DFT results

At the r2SCAN level, tetragonal Tm6Ni3Zn2 (No. 139) shows a compression modulus of 79 GPa.

At the r2SCAN level, thortveitite-type In2Ge2O7 (C2/m) shows a G-modulus of 53.8 GPa, a Young modulus of 144 GPa, a ν of 0.34, a ρ of 5.66 g/cm3, a bulk modulus B of 147 GPa and a universal elastic anisotropy (AU) of 0.37.

At the r2SCAN level, a film of AlMo on a-Al2O3 (remark: a learned potential made the glass) shows a Φm,vac (separated metal slab) of 4.20 eV and an unrelaxed work of separation of 1.60 J/m2.

At the PBEsol level, tetragonal Cd5SSe2Te2 (No. 107) shows a density of states within about 0.2 eV of the Fermi energy of 0.236 states/eV per atom.

According to r2SCAN, tetragonal Sr2Ir4Ge3Sb (No. 115) has a Vzz at the Sr nucleus of 2.37 ×10²¹ V/m², an EFG asymmetry parameter η at the Sr site of 0.12, a Sr NQCC (absolute value) of 17.5 MHz, a maximum strontium nuclear quadrupole resonance (NQR) frequency of 2.91 MHz, a Vzz at the Sb nucleus of -14.9 ×10²¹ V/m² and an EFG asymmetry parameter η at the Sb site of 0.00.

At the r2SCAN level, Pt2Si (I4/mmm) (at 300 K) (remark: metallic, and in good metals electrons carry most of the heat; the lattice part leaves out scattering by electrons, so may be too high) shows a κe (Wiedemann–Franz, 300 K) of 170 W m-1 K-1, a κL,a of 23 W m-1 K-1, a LTC along the b-axis of 23 W m-1 K-1 and a lattice thermal conductivity along the c axis of 8.4 W m-1 K-1.

According to HSE06, Mg on Hf's site next to a vacancy of O in HfZrO4 (Pc) (an ordered alloy) (remark: the host may rearrange around Mg_Hf–v_O(+2); a lower state of Mg_Hf–v_O(+2) may be missing; the host may rearrange around Mg_Hf(0)) has a binding energy of the complex for Mg_{Hf}^0 + V_{O}^2+ -> (Mg_{Hf}–V_{O})^2+ (positive if bound) of 1.43 eV.

According to LDA, 4H-germanium (No. 194) (+2% [0001] uniaxial strain) has a total energy per atom referenced to zero strain of 3.943 meV/atom and a uniaxial stress (tension positive) of 2.746 GPa.